When Cs5GdO4 in R3 is calculated with GGA-PBE, the volume of the conventional unit cell (hexagonal axes) is 991.8 Å³, the number of atoms in the cell is 30 and the volume per atom is 33.06 Å³. We ran GGA-PBEsol on As<sub>2</sub>Ga<sub>3</sub>InPSb in Pmm2 and found that its volume of the conventional unit cell is 197.6 Å³ and its number of formula units Z is 1. When Co<sub>2</sub>GaGeSn in P3m1 is calculated with r²SCAN, the unit-cell volume (Z = 1) is 73.55 Å³. When ordered Ge<sub>0.5</sub>Si<sub>0.5</sub>O<sub>2</sub> in Cmmm is calculated with r²SCAN, the volume of the conventional unit cell is 102.3 Å³ and the number of atoms in the cell is 12. We ran r²SCAN on Co<sub>3</sub>InSn<sub>2</sub> in P6/mmm and found that its cell volume V is 103.0 Å³ and its number of atoms in the cell is 6. When CaF2 in Fm-3m is calculated with DFT-LDA, the unit cell volume is 151.1 Å³ and the number of atoms in the cell is 12. We ran optB88-vdW on RuTiV<sub>2</sub> in Immm and found that its cell volume is 112.1 Å³ and its number of formula units Z is 2. We ran DFT-LDA on AlI<sub>6</sub>Ti in R3 and found that its volume of the unit cell (hexagonal axes, 24 atoms) is 785.3 Å³ and its volume per atom is 32.72 Å³. When HfMoTi2N4 in Pmm2 is calculated with optB86b-vdW, the unit cell volume is 80.82 Å³ and the number of formula units Z is 1. We ran r²SCAN on chalcopyrite GeMgP<sub>2</sub> and found that its cell volume (Z = 4) is 352.5 Å³. When AuLi<sub>3</sub>O<sub>2</sub> in R-3c is calculated with MACE-MPA-0+D3(BJ) (machine-learned potential), the cell volume V (hexagonal axes) is 402.1 Å³ and the number of atoms in the cell is 36. We ran r2SCANh on defect chalcopyrite Al<sub>2</sub>CdS<sub>4</sub> and found that its conventional cell volume is 319.5 Å³, its number of atoms in the cell is 14 and its volume per atom is 22.82 Å³. When Ti in P6/mmm is calculated with GGA-PBEsol, the cell volume is 49.42 Å³, the number of atoms in the cell is 3 and the volume per atom is 16.47 Å³. When Na2MgSnS4 in I-42m is calculated with r²SCAN, the unit cell volume is 349.5 Å³, the number of formula units Z is 2 and the volume per atom is 21.84 Å³. When ordered GeSe<sub>0.5</sub>Te<sub>0.5</sub> in R3m is calculated with rev-vdW-DF2, the cell volume V (hexagonal axes) is 322.1 Å³, the number of atoms in the cell is 12 and the volume per atom is 26.84 Å³. We ran r2SCAN+D4 on Bi<sub>3</sub>Se<sub>4</sub> in R-3m and found that its conventional cell volume (hexagonal axes, 21 atoms) is 615.4 Å³. We ran r2SCAN+rVV10 on Ba2ZnTeO6 in R-3m and found that its volume of the conventional unit cell (hexagonal axes) is 835.8 Å³, its number of atoms in the cell is 60 and its volume per atom is 13.93 Å³. When Ag<sub>2</sub>BiLiRb<sub>3</sub>Sb in Pm is calculated with HSE, the volume of the conventional unit cell is 293.2 Å³ and the number of formula units Z is 1. We ran r²SCAN on GePt<sub>3</sub>Sr in Cmcm and found that its unit cell volume is 387.0 Å³ and its number of formula units Z is 4. We ran GFN1-xTB (tight binding) on AlAs<sub>2</sub>Ga in P3m1 and found that its unit-cell volume is 91.22 Å³ and its number of formula units Z is 1. We ran GGA-PBEsol on PtRh in Pm-3m and found that its unit cell volume is 29.10 Å³, its number of atoms in the cell is 2 and its volume per atom is 14.55 Å³. We ran PBE+D3 on BrF<sub>6</sub>NO<sub>2</sub> in R-3 and found that its unit-cell volume (hexagonal axes, Z = 3) is 439.8 Å³. When Na<sub>2</sub>O<sub>2</sub> in P-62m is calculated with BLYP, the unit-cell volume (12 atoms) is 156.5 Å³ and the volume per atom is 13.04 Å³. When ordered Cd<sub>0.5</sub>Zn<sub>0.5</sub>Se<sub>2</sub>C<sub>2</sub>N<sub>2</sub> in I-4 is calculated with r²SCAN, the volume of the conventional unit cell is 618.2 Å³ and the number of atoms in the cell is 28.